zirconium nitride (ZrN) in No. 189, on the lattice of ZrO
functional: MACE-MPA-0 (machine-learned potential)
shear modulus (Hill average): 78.28 GPa
Young's modulus (Hill average): 209.3 GPa
elastic constant C11: 365.8 GPa
elastic constant C12: 254.5 GPa
elastic constant C13: 105.9 GPa
elastic constant C33: 310.0 GPa
expt.: unstrained ZrN (NaCl type, Fm-3m): shear modulus 159 GPa; unstrained ZrN (fcc, Fm-3m): Young's modulus 510 GPa

LaNaO₆Zr₂ in No. 123
functional: MACE-MPA-0 (machine-learned potential)
shear modulus (Hill average): 69.29 GPa
Young's modulus (Hill average): 182.5 GPa
elastic constant C11: 295.8 GPa
elastic constant C12: 82.24 GPa
elastic constant C13: 105.8 GPa
elastic constant C33: 322.5 GPa

Zr6Ge2Al in P-62m
functional: DFT-PBEsol
shear modulus (Hill average): 54.70 GPa
Young's modulus (Hill average): 142.3 GPa
elastic constant C11: 191.6 GPa
elastic constant C12: 84.21 GPa
elastic constant C13: 92.25 GPa
elastic constant C33: 156.1 GPa

CoFeMn in No. 65, 1 + 1 superlattice
functional: MEAM (force field)
shear modulus (Hill average): 59.87 GPa
Young's modulus (Hill average): 161.9 GPa
Poisson's ratio (Hill average): 0.352
longitudinal speed of sound in a polycrystal: 5.701 km/s
transverse speed of sound in a polycrystal: 2.722 km/s
elastic Debye temperature: 402.3 K

AlAs₄GaMgSn in No. 82
functional: PET-MAD-S 1.6 (machine-learned potential)
shear modulus (Hill average): 29.73 GPa
Young's modulus (Hill average): 76.33 GPa
highest zone-centre vibration of the computed cell: 332.2 cm⁻¹
energy of mixing from MgGa2SnAs4 and MgAl2SnAs4 in the I-42m structure: 0.863 meV/atom
Poisson's ratio (Hill average): 0.284
longitudinal speed of sound in a polycrystal: 4.710 km/s

Co₃Si₄V in No. 146
functional: PET-OMat-S (machine-learned potential)
shear modulus (Hill average): 88.91 GPa
Young's modulus (Hill average): 230.0 GPa
elastic constant C11: 301.7 GPa
elastic constant C12: 110.9 GPa
elastic constant C13: 139.4 GPa
elastic constant C33: 287.3 GPa

Rb2HgTe in Fm-3m
functional: PET-OMat-S (machine-learned potential)
shear modulus (Hill average): 7.66 GPa
Young's modulus (Hill average): 19.07 GPa
elastic constant C11: 20.43 GPa
elastic constant C12: 8.47 GPa
elastic constant C44: 9.04 GPa
Poisson's ratio (Hill average): 0.245

ordered AlSe₀.₅S₀.₅ in No. 8
functional: PET-OMat-S+D3(BJ) (machine-learned potential)
shear modulus (Hill average): 14.68 GPa
Young's modulus (Hill average): 36.11 GPa
Poisson's ratio (Hill average): 0.230

Co3GaGe2 in P6/mmm
functional: MACE-MPA-0 (machine-learned potential)
shear modulus (Hill average): 84.75 GPa
Young's modulus (Hill average): 215.6 GPa
elastic constant C11: 269.2 GPa
elastic constant C12: 108.7 GPa
elastic constant C13: 84.33 GPa
elastic constant C33: 324.4 GPa

Mo₃Nb in No. 71
functional: MACE-MPA-0 (machine-learned potential)
shear modulus (Hill average): 105.6 GPa
Young's modulus (Hill average): 282.6 GPa
Poisson's ratio (Hill average): 0.338
longitudinal speed of sound in a polycrystal: 6.674 km/s
transverse speed of sound in a polycrystal: 3.298 km/s
elastic Debye temperature: 434.9 K

ordered Sn₀.₂₅Si₀.₃₇₅Ge₀.₃₇₅ in No. 6
functional: DFT-HSE06
shear modulus (Hill average): 49.18 GPa
Young's modulus (Hill average): 119.5 GPa
highest zone-centre vibration of the computed cell: 389.0 cm⁻¹
energy of mixing from SnGe3 and SnSi3 in the R3m structure: 19.21 meV/atom
Poisson's ratio (Hill average): 0.215
Vickers hardness (empirical estimate): 7.426 GPa

CoF₅Lu in No. 15
functional: PET-OMat-S (machine-learned potential)
shear modulus (Hill average): 36.16 GPa
Young's modulus (Hill average): 96.05 GPa
Poisson's ratio (Hill average): 0.328
longitudinal speed of sound in a polycrystal: 5.099 km/s
transverse speed of sound in a polycrystal: 2.579 km/s
elastic Debye temperature: 354.2 K